DFT results

BaB2Se4 in Cccm, barium-site lanthanum; hybrid DFT (HSE06); (0/+) charge transition level above the VBM 2.33 eV; donor ionization energy (0/+) 0.21 eV
Ca5Y3S8 in R-3m; DFT (r2SCAN); real dielectric function ε1(633 nm) 0.16; imaginary relative permittivity (2nk) at 633 nm 0.85
K3LiNp2O6 in C2/m; DFT (r2SCAN); average volume per atom 16 A^3/atom
Ti4RuS8 in C2/m; DFT (r2SCAN); electric field gradient Vzz at Ru 3.29 ×10²¹ V/m²; Ru quadrupolar asymmetry parameter ηQ 0.46; Ru quadrupolar coupling magnitude 36.6 MHz; highest ν_NQR(Ru) 10.6 MHz